First-principles data

crystal & symmetry & system & theory & remark & result & measured \\
\hline
Hf$_3$PbO$_8$ & P2 & - & HSE & - & computed electronic band gap 4.10 eV & - \\
WY$_2$O$_6$ & P2/c & - & r²SCAN & - & energy above the hull (EAH) 0.0 meV atom⁻¹; cohesive energy E$_c$ 7.02 eV atom⁻¹; ρ 6.79 g cm⁻³; DFT+SOC formation energy -3.315 eV atom⁻¹ & formation enthalpy = -2929 kJ/mol; WY2O6 (P21/m): density = 6630 kg/m³, or 6.63 g/cm³ \\
Al$_6$As$_5$Sb & P3m1 & +1.5% biaxial strain in the (0001) plane & r²SCAN & - & unit cell dimension a 4.133 angstrom; c-axis length 19.84 angstrom; ρ 3.724 g cm⁻³; average nearest-neighbor distance ⟨d$_{NN}$⟩ 2.477 angstrom; minimum first-shell distance around Al 2.459 angstrom; longest Al–X distance (X = first-shell neighbor) 2.662 angstrom & - \\
GdBrF$_2$ & R-3m & - & r2SCAN+rVV10 & - & Curie temperature 2.4 K; magnetic ordering temperature in the mean-field approximation 4.3 K; Weiss constant θ 4.3 K; spin-wave bandwidth 0.43 meV & - \\
SrGeS$_2$ & R-3m & - & DFT-LDA & without LO-TO splitting & highest phonon wavenumber at q = 0 (without LO–TO splitting) 258 cm^-1 & - \\
Bi$_6$GeSe$_{10}$ & R-3m & - & r2SCAN with spin–orbit coupling & The undoped crystal's own electrons and holes change the coefficient by 10 μV/K or more up to 10¹⁸ per cm³ at 300 K, up to 10¹⁹ at 600 K and up to 10²⁰ at 900 K, and the second set's often at heavier doping and lower temperature too. Those values, of which some even have their sign reversed, hang on the gap, and on giving electrons and holes the same relaxation time. r2SCAN usually makes a gap too narrow. HSE06 gives these bands a gap of 0.18 eV & undoped Seebeck coefficient at 300 K -71 μV/K & - \\
K$_3$Rh(C$_2$O$_4$)$_2$Cl$_2$·4H$_2$O & C2/m & mobile electrons & r2SCAN with spin–orbit coupling & The electrons are so heavy that they may hop rather than move in bands, which the calculation assumes & maximum PF/τ at 300 K 5.8 ×10¹⁰ W/(m K² s); maximum PF/τ at 600 K 5.2 ×10¹⁰ W/(m K² s); maximum PF/τ at 900 K 4.0 ×10¹⁰ W/(m K² s) & - \\
perovskite MnCaO$_3$ & Pnma & - & r²SCAN & - & maximum on-site magnetic moment 2.41 μ_B; saturation magnetic polarisation J$_s$ 0.00 T; energy of the lowest non-ferromagnetic order relative to the ferromagnetic state -42 meV per magnetic atom & ordered moment = 2.75 μB (orthorhombic perovskite, for Mn) \\